First-principles data

formula & space group & theory & result \\
\hline
BaCoOsO6 & P312 & r2SCAN+U & m_h (∥ ab) 11 m_0; hole mass parallel to the c-axis 14 m_0 \\
KPb2BiCl8 & P2/m & r2SCAN+rVV10 & hole effective mass at 2 degrees from the crystallographic c direction 0.88 m_0; b-axis hole effective mass 1.0 m_0; hole effective mass at 2° from the normal to the bc plane 1.2 m_0 \\
Zn3As2O6 & Pbam & DFT (r2SCAN) & hole effective mass along the a axis 2.2 m_0; b-axis hole effective mass 2.4 m_0; hole mass parallel to the c-axis 2.4 m_0 \\
Na2AgSnCl8 & P-1 & r2SCAN+rVV10 & hole mass 16° off the ab-plane normal 12 m_0; m* of holes at 6° from the a-axis 26 m_0 \\
KS2 & I-42d & r2SCAN+rVV10 & m_h (∥ ab) 20 m_0; hole mass parallel to the c-axis 3.3 m_0 \\
Co2Fe3Cr(PO4)6 & R3 & r2SCAN+U & m_h (∥ ab) 7.0 m_0; hole mass parallel to the c-axis 19 m_0 \\
C17H16N4S & P-1 & r2SCAN+rVV10 & hole effective mass at 19 degrees from the crystallographic c direction 4.5 m_0; hole effective mass at 20° from the normal to the bc plane 16 m_0; effective mass of holes at 13° to the b-axis 18 m_0 \\
C12H16N2 & P21/c & r2SCAN+rVV10 & hole effective mass at 2° from the normal to the bc plane 2.1 m_0; b-axis hole effective mass 3.1 m_0; hole effective mass at 2 degrees from the crystallographic c direction 17 m_0 \\
Na3Sc3VO8 & R-3m & r2SCAN+U & m_h (∥ ab) 9.7 m_0 \\
ZrSe2 & R-3m & r2SCAN+rVV10 & m_h (∥ ab) 0.32 m_0; hole mass parallel to the c-axis 0.98 m_0 \\
AlBr3 & C2/m & r2SCAN+rVV10 & hole mass along an axis tilted 3° from [101] 0.85 m_0; b-axis hole effective mass 1.8 m_0; effective mass of holes in the [10−1] direction 2.7 m_0 \\
SrBiTaO6 & P-31c & DFT (r2SCAN) & m_h (∥ ab) 7.7 m_0; hole mass parallel to the c-axis 4.6 m_0 \\
Na6BaO4 & P42/nmc & DFT (r2SCAN) & m_h (∥ ab) 3.6 m_0; hole mass parallel to the c-axis 12 m_0 \\
CdZrWO6 & P42nm & DFT (r2SCAN) & m_h (∥ ab) 2.2 m_0; hole mass parallel to the c-axis 2.8 m_0 \\